Simulation summary

DFT (PBE) run on YPd₂Cd₃ (No. 191) finished: unit cell volume = 126.5 Å³, number of formula units Z = 1
PET-MAD-S 1.6 (machine-learned potential) run on InGa₃P₃As (No. 156) finished: cell volume = 177.9 Å³, number of atoms in the cell = 8, volume per atom = 22.24 Å³
hybrid DFT (HSE06) run on ZnCdHgSe₂Te (No. 8) finished: unit cell volume = 695.5 Å³, number of formula units Z = 4, volume per atom = 28.98 Å³
rVV10 run on β-BiI finished: cell volume V (16 atoms) = 659.6 Å³
r2SCAN+U run on Bi₂NiMnO₆ (No. 15) finished: cell volume = 469.6 Å³, number of atoms in the cell = 40, volume per atom = 11.74 Å³
DFT (PBEsol) run on MgCdSSe (No. 25) finished: conventional cell volume = 101.1 Å³, number of atoms in the cell = 4
PET-OMAD-S (machine-learned potential) run on Al₂InGaN₄ (No. 8) finished: cell volume (16 atoms) = 190.1 Å³
DFT (r2SCAN) run on NpS₂ (No. 129) finished: volume of the conventional unit cell (6 atoms) = 124.6 Å³
DFT (r2SCAN) run on NaLi₄TaO₅ (No. 12) finished: conventional cell volume = 227.9 Å³, number of formula units Z = 2, volume per atom = 10.36 Å³
DFT (PBEsol) run on Pd₅Mg (No. 65) finished: unit-cell volume (12 atoms) = 176.9 Å³
r2SCAN+D3 run on NaBaAsS₃ (No. 147) finished: volume of the unit cell (12 atoms) = 310.7 Å³, volume per atom = 25.89 Å³
PET-OMat-S (machine-learned potential) run on Ni₃AgCu₂In₂ (No. 25) finished: cell volume (Z = 1) = 114.7 Å³, volume per atom = 14.33 Å³
DFT (PBEsol) run on CoNiB₂ (No. 31) finished: cell volume V (8 atoms) = 61.60 Å³
revTPSS run on L10 MnPt finished: unit cell volume = 28.26 Å³, number of atoms in the cell = 2
GFN1-xTB (tight binding) run on MoWSe₄ (No. 164) finished: unit cell volume = 231.9 Å³, number of atoms in the cell = 12
DFT (PBEsol) run on Ga₄N (No. 221) finished: unit cell volume (5 atoms) = 78.75 Å³
Stillinger-Weber (force field) run on Cd₆SSe₅ (No. 156) finished: volume of the conventional unit cell = 326.3 Å³, number of formula units Z = 1, volume per atom = 27.19 Å³
DFT (PBE) run on ErCo₆Si₆ (No. 191) finished: volume of the unit cell (13 atoms) = 160.0 Å³
DFT (PBEsol) run on LuZr₂N₃ (No. 164) finished: volume of the unit cell = 72.69 Å³, number of atoms in the cell = 6
DFT (r2SCAN) run on MnRhCuGa (F-43m) finished: unit cell volume = 214.9 Å³, number of atoms in the cell = 16
SevenNet-0 (machine-learned potential) run on Nb₂Ga₃Si (No. 70) finished: unit cell volume = 774.1 Å³, number of formula units Z = 8
r2SCAN+D3(BJ) run on C₄H₉NO₄S (No. 7) finished: unit-cell volume (38 atoms) = 352.2 Å³
DFT (r2SCAN) run on Mg₂Cu₃Si (No. 166) finished: volume of the conventional unit cell (hexagonal axes) = 251.3 Å³, number of formula units Z = 3
PBE+U run on Cs₂AgFeF₆ (No. 164) finished: unit cell volume = 567.9 Å³, number of formula units Z = 3, volume per atom = 18.93 Å³